Calculated properties

crystal  symmetry  functional  result
monoclinic Cs3Ni2Cl8  #5  r²SCAN+U+rVV10  energy above the convex hull 131 meV/atom; density of states at the Fermi level 0.36 per eV per atom; bare Sommerfeld coefficient 10.9 mJ/(mol K²); ρ_calc 3.28 g/cm³
monoclinic Cs3Sc2ThTe6  #12  r²SCAN+rVV10  energy above the convex hull 9 meV/atom; energy of cohesion 4.13 eV/atom; density of states at the Fermi level 0.47 per eV per atom; bare Sommerfeld coefficient 13.2 mJ/(mol K²); ρ_calc 5.55 g/cm³; formation energy per atom including spin-orbit coupling -1.448 eV/atom
Ca6MgNi  R-3m  r2SCAN  energy above the convex hull 106 meV/atom; energy of cohesion 2.31 eV/atom; density of states at the Fermi level 0.64 per eV per atom; bare Sommerfeld coefficient 12.08 mJ/(mol K²); ρ_calc 1.83 g/cm³
hexagonal Ni6Ge2As  #189  r2SCAN  energy above the convex hull 20 meV/atom; energy of cohesion 4.53 eV/atom; density of states at the Fermi level 0.22 per eV per atom; bare Sommerfeld coefficient 4.59 mJ/(mol K²); ρ_calc 8.83 g/cm³
L12 MgAg3  Pm-3m  r2SCAN  energy above the convex hull 5 meV/atom; energy of cohesion 2.70 eV/atom; density of states at the Fermi level 0.28 per eV per atom; bare Sommerfeld coefficient 2.64 mJ/(mol K²); ρ_calc 8.27 g/cm³
Sc4InC2As  P-6m2  r2SCAN  energy above the convex hull 76 meV/atom; energy of cohesion 5.41 eV/atom; density of states at the Fermi level 0.33 per eV per atom; bare Sommerfeld coefficient 6.32 mJ/(mol K²); ρ_calc 4.68 g/cm³
hexagonal V2Ru3Ir3  #187  r2SCAN  energy above the convex hull 20 meV/atom; energy of cohesion 6.56 eV/atom; density of states at the Fermi level 1.02 per eV per atom; bare Sommerfeld coefficient 19.36 mJ/(mol K²); ρ_calc 14.99 g/cm³; formation energy per atom including spin-orbit coupling -0.359 eV/atom
monoclinic CeAg2SnBr8  #10  r²SCAN+rVV10  energy above the convex hull 74 meV/atom; energy of cohesion 3.23 eV/atom; density of states at the Fermi level 0.66 per eV per atom; bare Sommerfeld coefficient 18.6 mJ/(mol K²); ρ_calc 4.96 g/cm³; formation energy per atom including spin-orbit coupling -1.060 eV/atom
HfPd6Ga  P4/mmm  r2SCAN  energy above the convex hull 17 meV/atom; energy of cohesion 4.91 eV/atom; density of states at the Fermi level 0.29 per eV per atom; bare Sommerfeld coefficient 5.52 mJ/(mol K²); ρ_calc 12.06 g/cm³; formation energy per atom including spin-orbit coupling -0.687 eV/atom
tetragonal NiRhSn4  #140  r2SCAN  energy above the convex hull 109 meV/atom; energy of cohesion 4.02 eV/atom; density of states at the Fermi level 0.37 per eV per atom; bare Sommerfeld coefficient 5.28 mJ/(mol K²); ρ_calc 9.01 g/cm³; formation energy per atom including spin-orbit coupling -0.162 eV/atom
monoclinic Sr3Ag2Sn4  #12  r2SCAN  energy above the convex hull 25 meV/atom; energy of cohesion 3.25 eV/atom; density of states at the Fermi level 0.54 per eV per atom; bare Sommerfeld coefficient 11.52 mJ/(mol K²); ρ_calc 5.78 g/cm³; formation energy per atom including spin-orbit coupling -0.564 eV/atom
Ta2Nb5Pt  I4/mmm  r2SCAN  energy above the convex hull 34 meV/atom; energy of cohesion 6.94 eV/atom; density of states at the Fermi level 0.69 per eV per atom; bare Sommerfeld coefficient 13.04 mJ/(mol K²); ρ_calc 12.09 g/cm³; formation energy per atom including spin-orbit coupling -0.226 eV/atom
tetragonal Ta2Ru3Al  #123  r2SCAN  energy above the convex hull 91 meV/atom; energy of cohesion 7.01 eV/atom; density of states at the Fermi level 0.59 per eV per atom; bare Sommerfeld coefficient 8.28 mJ/(mol K²); ρ_calc 12.82 g/cm³; formation energy per atom including spin-orbit coupling -0.613 eV/atom
Tb2Al3Ge4  Cmce  r2SCAN  energy above the convex hull 55 meV/atom; density of states at the Fermi level 0.23 per eV per atom; bare Sommerfeld coefficient 4.77 mJ/(mol K²); ρ_calc 6.61 g/cm³
tetragonal La2Ag3Al5  #115  r2SCAN  energy above the convex hull 87 meV/atom; energy of cohesion 3.79 eV/atom; density of states at the Fermi level 0.54 per eV per atom; bare Sommerfeld coefficient 12.8 mJ/(mol K²); ρ_calc 5.67 g/cm³
hexagonal ZrPt2Zn3  #191  r2SCAN  energy above the convex hull 24 meV/atom; energy of cohesion 4.27 eV/atom; density of states at the Fermi level 0.54 per eV per atom; bare Sommerfeld coefficient 7.68 mJ/(mol K²); ρ_calc 11.71 g/cm³; formation energy per atom including spin-orbit coupling -0.681 eV/atom
tetragonal MnPd5P  #123  r2SCAN  energy above the convex hull 0.0 meV/atom; energy of cohesion 4.40 eV/atom; density of states at the Fermi level 0.25 per eV per atom; bare Sommerfeld coefficient 4.06 mJ/(mol K²); ρ_calc 9.83 g/cm³
La8CoIn3  P63mc  r2SCAN  energy above the convex hull 0.0 meV/atom; energy of cohesion 4.02 eV/atom; density of states at the Fermi level 0.34 per eV per atom; bare Sommerfeld coefficient 9.5 mJ/(mol K²); ρ_calc 6.69 g/cm³
LaNiPdGa  P-6m2  r2SCAN  energy above the convex hull 52 meV/atom; energy of cohesion 4.54 eV/atom; density of states at the Fermi level 0.60 per eV per atom; bare Sommerfeld coefficient 5.68 mJ/(mol K²); ρ_calc 7.95 g/cm³
tetragonal Hf2Pd3Pt  #99  r2SCAN  energy above the convex hull 86 meV/atom; energy of cohesion 6.03 eV/atom; density of states at the Fermi level 0.57 per eV per atom; bare Sommerfeld coefficient 7.98 mJ/(mol K²); ρ_calc 14.25 g/cm³; formation energy per atom including spin-orbit coupling -0.901 eV/atom
rhombohedral CoPt2Cu  #166  r2SCAN  energy above the convex hull 60 meV/atom; energy of cohesion 5.11 eV/atom; density of states at the Fermi level 0.75 per eV per atom; bare Sommerfeld coefficient 7.08 mJ/(mol K²); ρ_calc 15.71 g/cm³; formation energy per atom including spin-orbit coupling -0.102 eV/atom
rhombohedral CuAu12Zn7  #148  r2SCAN  energy above the convex hull 51 meV/atom; energy of cohesion 2.90 eV/atom; density of states at the Fermi level 0.25 per eV per atom; bare Sommerfeld coefficient 11.8 mJ/(mol K²); ρ_calc 14.32 g/cm³; formation energy per atom including spin-orbit coupling -0.142 eV/atom
Ti2Cu3Al  P63/mmc  r2SCAN  energy above the convex hull 0.0 meV/atom; energy of cohesion 4.38 eV/atom; density of states at the Fermi level 0.56 per eV per atom; bare Sommerfeld coefficient 7.98 mJ/(mol K²); ρ_calc 6.24 g/cm³
orthorhombic Sc5HfPt6  #71  r2SCAN  energy above the convex hull 42 meV/atom; energy of cohesion 6.31 eV/atom; density of states at the Fermi level 0.65 per eV per atom; bare Sommerfeld coefficient 18.5 mJ/(mol K²); ρ_calc 12.17 g/cm³; formation energy per atom including spin-orbit coupling -1.239 eV/atom